Simulation summary

compound	space group	method	result
TcFeSr2O6	No. 87	r2SCAN+U	Fe 3d orbital occupancy per atom 5.7; occupied Fe 3d band center relative to the Fermi level -6.56 eV; Tc 4d orbital occupancy per atom 4.6; occupied Tc 4d band center relative to the Fermi level -4.76 eV; O 2p orbital occupancy per atom 5.1; occupied O 2p band center relative to the Fermi level -3.82 eV
TaNaRbCl6	No. 163	r2SCAN+rVV10	Rb 4p orbital occupancy per atom 6.0; DOS-weighted average of E − E_VBM over occupied Rb 4p states -11.47 eV; Ta 5d orbital occupancy per atom 3.3; Cl 3p orbital occupancy per atom 5.5; DOS-weighted average of E − E_VBM over occupied Cl 3p states -4.48 eV
W13Ta3	No. 38	r2SCAN meta-GGA	Ta 5d orbital occupancy per atom 4.0; occupied Ta 5d band center relative to the Fermi level -2.57 eV; W 5d orbital occupancy per atom 4.9; occupied W 5d band center relative to the Fermi level -2.86 eV
Al3W4V2C3	No. 15	r2SCAN meta-GGA	C 2p orbital occupancy per atom 3.2; occupied C 2p band center relative to the Fermi level -5.96 eV
Y6SbS5	No. 12	r2SCAN meta-GGA	Y 4d orbital occupancy per atom 2.1; Sb 5s orbital occupancy per atom 1.4; occupied Sb 5s band center relative to the Fermi level -10.23 eV; Sb 5p orbital occupancy per atom 3.9; occupied Sb 5p band center relative to the Fermi level -3.03 eV; S 3p orbital occupancy per atom 4.7
GaIn2RhSc3Ge2	No. 38	r2SCAN meta-GGA	Sc 3d orbital occupancy per atom 1.8; occupied Sc 3d band center relative to the Fermi level -2.26 eV; Rh 4d orbital occupancy per atom 8.4; occupied Rh 4d band center relative to the Fermi level -3.01 eV; In 5s orbital occupancy per atom 1.0; occupied In 5s band center relative to the Fermi level -6.87 eV
PbPdNa2	No. 12	r2SCAN meta-GGA	Pd 4d orbital occupancy per atom 9.4; occupied Pd 4d band center relative to the Fermi level -2.57 eV; Pb 6s orbital occupancy per atom 1.7; occupied Pb 6s band center relative to the Fermi level -8.77 eV; Pb 6p orbital occupancy per atom 3.2; occupied Pb 6p band center relative to the Fermi level -1.89 eV
MnSb2O4	No. 135	r2SCAN+U	O 2p orbital occupancy per atom 5.1; DOS-weighted average of E − E_VBM over occupied O 2p states -4.29 eV
PdSrBr4	No. 119	r2SCAN+rVV10	Pd 4d orbital occupancy per atom 8.9; DOS-weighted average of E − E_VBM over occupied Pd 4d states -1.74 eV; Br 4p orbital occupancy per atom 5.5; DOS-weighted average of E − E_VBM over occupied Br 4p states -2.23 eV
α-scandium oxyhydroxide	No. 62	r2SCAN meta-GGA	Sc 3d orbital occupancy per atom 1.2; DOS-weighted average of E − E_VBM over occupied Sc 3d states -2.10 eV; O 2p orbital occupancy per atom 5.0; DOS-weighted average of E − E_VBM over occupied O 2p states -1.91 eV; H 1s orbital occupancy per atom 0.3; DOS-weighted average of E − E_VBM over occupied H 1s states -5.50 eV
BiPd4As	No. 11	r2SCAN meta-GGA	Pd 4d orbital occupancy per atom 9.3; occupied Pd 4d band center relative to the Fermi level -2.94 eV; Bi 6s orbital occupancy per atom 1.8; occupied Bi 6s band center relative to the Fermi level -11.00 eV; Bi 6p orbital occupancy per atom 3.2; occupied Bi 6p band center relative to the Fermi level -3.61 eV
V3CrS8	No. 187	r2SCAN+rVV10	Cr 3d orbital occupancy per atom 5.1; occupied Cr 3d band center relative to the Fermi level -2.78 eV; V 3d orbital occupancy per atom 3.8; occupied V 3d band center relative to the Fermi level -2.82 eV; S 3p orbital occupancy per atom 4.4; occupied S 3p band center relative to the Fermi level -3.53 eV
Ca3Ni4Al7	C2/m	r2SCAN meta-GGA	Ni 3d orbital occupancy per atom 9.0; occupied Ni 3d band center relative to the Fermi level -1.89 eV; Al 3p orbital occupancy per atom 2.5; occupied Al 3p band center relative to the Fermi level -3.00 eV
C2H7AgN6O	No. 14	r2SCAN+rVV10	Ag 4d orbital occupancy per atom 9.8; DOS-weighted average of E − E_VBM over occupied Ag 4d states -2.58 eV; C 2p orbital occupancy per atom 2.6; DOS-weighted average of E − E_VBM over occupied C 2p states -6.19 eV; O 2p orbital occupancy per atom 5.0; DOS-weighted average of E − E_VBM over occupied O 2p states -4.39 eV
Al5Ag12La2	No. 166	r2SCAN meta-GGA	La 5d orbital occupancy per atom 2.2; occupied La 5d band center relative to the Fermi level -2.02 eV; La 4f orbital occupancy per atom 0.1; occupied La 4f band center relative to the Fermi level -2.17 eV; Ag 4d orbital occupancy per atom 9.8; occupied Ag 4d band center relative to the Fermi level -5.14 eV
C6H9ClN2O6P2	No. 2	r2SCAN+rVV10	O 2p orbital occupancy per atom 5.0; DOS-weighted average of E − E_VBM over occupied O 2p states -4.00 eV; N 2p orbital occupancy per atom 3.4; DOS-weighted average of E − E_VBM over occupied N 2p states -6.42 eV; Cl 3p orbital occupancy per atom 4.9; DOS-weighted average of E − E_VBM over occupied Cl 3p states -4.04 eV
ZnVNb2	No. 123	r2SCAN meta-GGA	Nb 4d orbital occupancy per atom 4.5; occupied Nb 4d band center relative to the Fermi level -1.89 eV; V 3d orbital occupancy per atom 3.9; occupied V 3d band center relative to the Fermi level -1.31 eV; Zn 3d orbital occupancy per atom 9.9; occupied Zn 3d band center relative to the Fermi level -7.25 eV
Zr4Sc2N3S3	No. 15	r2SCAN meta-GGA	S 3p orbital occupancy per atom 4.7; occupied S 3p band center relative to the Fermi level -5.41 eV
Bi2Ca6ON	No. 225	r2SCAN meta-GGA	N 2p orbital occupancy per atom 4.9; occupied N 2p band center relative to the Fermi level -3.56 eV
EuGe3	No. 194	r2SCAN meta-GGA	Eu 5d orbital occupancy per atom 1.9; occupied Eu 5d band center relative to the Fermi level -3.81 eV; Eu 4f orbital occupancy per atom 6.8; occupied Eu 4f band center relative to the Fermi level -0.63 eV; Ge 4s orbital occupancy per atom 1.4; occupied Ge 4s band center relative to the Fermi level -8.12 eV
NH4La(C2O4)2	P21/c	r2SCAN+rVV10	N 2p orbital occupancy per atom 4.2; DOS-weighted average of E − E_VBM over occupied N 2p states -7.10 eV; H 1s orbital occupancy per atom 0.5; DOS-weighted average of E − E_VBM over occupied H 1s states -7.21 eV; La 5d orbital occupancy per atom 1.1; DOS-weighted average of E − E_VBM over occupied La 5d states -3.83 eV
InCrSe3	P21/m	r2SCAN+rVV10	In 5s orbital occupancy per atom 1.0; DOS-weighted average of E − E_VBM over occupied In 5s states -5.98 eV; In 5p orbital occupancy per atom 1.5; Cr 3d orbital occupancy per atom 4.7; DOS-weighted average of E − E_VBM over occupied Cr 3d states -2.18 eV; Se 4p orbital occupancy per atom 4.5
RuW3	No. 223	r2SCAN meta-GGA	W 5d orbital occupancy per atom 4.9; occupied W 5d band center relative to the Fermi level -3.20 eV; Ru 4d orbital occupancy per atom 7.2; occupied Ru 4d band center relative to the Fermi level -3.39 eV
Cs2RbHgH5	I4/mcm	r2SCAN meta-GGA	H 1s orbital occupancy per atom 1.6; DOS-weighted average of E − E_VBM over occupied H 1s states -1.88 eV